r²SCAN+D3(BJ) predicts that an isolated sheet of monoclinic Hf₂S₃Se [Cm, No. 8] (3 layers) has an average nearest-neighbor distance of 2.559 Å, a z_max − z_min of the atomic positions of 15.04 Å and an avg. interlayer spacing of 5.999 Å. PBEsol predicts that cubic SrCl₂ (+3% biaxial strain in the (001) plane, other dimensions held) has an average nearest-neighbor distance of 3.049 Å, a min. Cl–1NN distance of 3.049 Å and a longest Cl–X distance (X = first-shell neighbor) of 3.049 Å. PBE gives Cu6Hg3As4S12 [R3] (+1.5% uniaxial strain along [0001], other dimensions held) an average nearest-neighbor distance of 2.350 Å, a min. S–1NN distance of 2.301 Å and a longest S–X distance (X = first-shell neighbor) of 2.632 Å. PBEsol gives C54 TiSi₂ [Fddd, No. 70] (+2% biaxial strain in the (001) plane, other dimensions held) an average nearest-neighbor distance of 2.538 Å, a min. Si–1NN distance of 2.532 Å and a longest Si–X distance (X = first-shell neighbor) of 2.820 Å. PBEsol gives the (10-10) surface of Ni2In3 [P-3m1] (3.8 Å film) an average nearest-neighbor distance of 2.479 Å, a geometric slab thickness excluding atomic radii of 2.802 Å and a min. internuclear distance of 2.397 Å. PBE predicts that an isolated sheet of MoS₂ has an average nearest-neighbor distance of 2.413 Å, a z_max − z_min of the atomic positions of 3.127 Å, a length of lattice vector a of 3.183 Å and an average nearest-neighbor distance at the 3-coordinate S site of 2.413 Å. PBEsol predicts that the tetragonal Rb₂PdAgF₆ (100) surface [I4/mmm, No. 139] (6.1 Å film) has an average nearest-neighbor distance of 2.171 Å, a geometric slab thickness excluding atomic radii of 5.533 Å and a min. internuclear distance of 1.941 Å. PBEsol predicts that B3N2P [I-4m2] (on the lattice of B3N2As) has an average nearest-neighbor distance of 1.708 Å and an average nearest-neighbor distance at the 4-coordinate P site of 1.901 Å. PBE gives the rock-salt NbC (001) surface (17.9 Å film) an average nearest-neighbor distance of 2.195 Å, a geometric slab thickness excluding atomic radii of 15.77 Å and a min. internuclear distance of 2.088 Å. r²SCAN predicts that orthorhombic HfSi₂N₄ [Imma, No. 74] (on the lattice of GeSi2N4) has an average nearest-neighbor distance of 1.785 Å and an average nearest-neighbor distance at the 6-coordinate Hf site of 2.040 Å. PBEsol gives hexagonal LuAuGe [P6₃mc, No. 186] (+4.5% biaxial strain in the (0001) plane, other dimensions held) an average nearest-neighbor distance of 2.808 Å, a min. Au–1NN distance of 2.736 Å and a longest Au–X distance (X = first-shell neighbor) of 2.953 Å. r²SCAN+D3(BJ) predicts that orthorhombic Mo₃VS₈ [Imm2, No. 44] (+4.5% shear strain between [100] and [001]) has an average nearest-neighbor distance of 2.362 Å, a min. V–1NN distance of 2.320 Å and a longest V–X distance (X = first-shell neighbor) of 2.360 Å. r²SCAN predicts that MgZnSe2 [R-3m] (+3.38% shear strain between [11-20] and [0001]) has an average nearest-neighbor distance of 2.624 Å, a min. Se–1NN distance of 2.594 Å and a longest Se–X distance (X = first-shell neighbor) of 2.740 Å. LDA gives the orthorhombic PtSn₄ (001) surface [Ccce, No. 68] (9.6 Å film) an average nearest-neighbor distance of 2.665 Å, a geometric slab thickness excluding atomic radii of 8.425 Å and a min. internuclear distance of 2.623 Å. r²SCAN predicts that cubic Rb₂Te [Fm3̄m, No. 225] (on the lattice of Rb2Se) has an average nearest-neighbor distance of 3.487 Å and an average nearest-neighbor distance at the 8-coordinate Te site of 3.487 Å. PBEsol predicts that rhombohedral AgRhO₂ [R3̄m, No. 166] (on the lattice of NaRhO2) has an average nearest-neighbor distance of 2.126 Å and an average nearest-neighbor distance at the 6-coordinate Ag site of 2.410 Å. PBEsol predicts that trigonal Pb₂ZnSTe₂ [P3̄m1, No. 164] (on the lattice of Pb2SnSTe2) has an average nearest-neighbor distance of 3.009 Å and an average nearest-neighbor distance at the 6-coordinate Zn site of 2.973 Å. PBEsol predicts that TiMoC [R3m] (on the lattice of WMoC) has an average nearest-neighbor distance of 2.081 Å and an average nearest-neighbor distance at the 3-coordinate Ti site of 2.080 Å. PBEsol predicts that rock-salt CaS (+1.6% biaxial strain in the (111) plane, other dimensions held) has an average nearest-neighbor distance of 2.851 Å, a min. Ca–1NN distance of 2.851 Å and a longest Ca–X distance (X = first-shell neighbor) of 2.851 Å. PBEsol predicts that antifluorite Li2S [Fm-3m] (+1.5% shear strain between [110] and [001]) has an average nearest-neighbor distance of 2.436 Å, a min. Li–1NN distance of 2.436 Å and a longest Li–X distance (X = first-shell neighbor) of 2.462 Å. PBEsol predicts that the (110) surface of TiMg [Pm-3m] (9.4 Å film) has an average nearest-neighbor distance of 2.753 Å, a geometric slab thickness excluding atomic radii of 8.694 Å and a min. internuclear distance of 2.631 Å. PBEsol gives hexagonal CuBr [P6₃mc, No. 186] (on the lattice of CuCl) an average nearest-neighbor distance of 2.279 Å and an average nearest-neighbor distance at the 4-coordinate Br site of 2.293 Å. PBEsol gives rhombohedral K₄BeAs₂ [R3̄m, No. 166] (on the lattice of K4BeP2) an average nearest-neighbor distance of 2.744 Å and an average distance from the As site to the atoms in its nearest-neighbour shell of 2.055 Å. PBEsol gives cubic CsBr [Pm3̄m, No. 221] (on the lattice of CsCl) an average nearest-neighbor distance of 3.518 Å and an average nearest-neighbor distance at the 8-coordinate Br site of 3.518 Å. PBEsol gives L12 Pt₃In [Pm3̄m, No. 221] (-1.5% biaxial strain in the (001) plane, other dimensions held) an average nearest-neighbor distance of 2.781 Å, a min. In–1NN distance of 2.781 Å and a longest In–X distance (X = first-shell neighbor) of 2.802 Å. PBEsol predicts that MgAl₂O₄ spinel (-3% uniaxial strain along [001], other dimensions held) has an average nearest-neighbor distance of 1.897 Å, a min. O–1NN distance of 1.893 Å and a longest O–X distance (X = first-shell neighbor) of 1.921 Å. PBEsol gives the (100) surface of SnSb [Pmna] (6.0 Å film) an average nearest-neighbor distance of 2.898 Å, a geometric slab thickness excluding atomic radii of 2.780 Å and a min. internuclear distance of 2.807 Å. r²SCAN+D3(BJ) gives an isolated sheet of trigonal HfSn₃S₈ [P3̄m1, No. 164] (1 layer) an average nearest-neighbor distance of 2.565 Å, a z_max − z_min of the atomic positions of 2.928 Å and a length of lattice vector a of 7.320 Å. PBEsol predicts that cubic Hf₃ZrN₄ [Pm3̄m, No. 221] (on the lattice of Hf3TiN4) has an average nearest-neighbor distance of 2.222 Å and an average nearest-neighbor distance at the 6-coordinate Zr site of 2.222 Å. r²SCAN gives tetragonal RuWN [P4/nmm, No. 129] (on the lattice of ZrWN) an average nearest-neighbor distance of 2.095 Å and an average distance from the Ru site to the atoms in its nearest-neighbour shell of 2.069 Å. PBEsol predicts that orthorhombic VB [Cmcm, No. 63] (on the lattice of NiB) has an average nearest-neighbor distance of 1.932 Å and an average nearest-neighbor distance at the 7-coordinate V site of 2.139 Å. PBEsol predicts that AlB2-type ScB₂ (+3% shear strain between [11-20] and [0001]) has an average nearest-neighbor distance of 2.029 Å, a min. B–1NN distance of 1.805 Å and a longest B–X distance (X = first-shell neighbor) of 1.806 Å.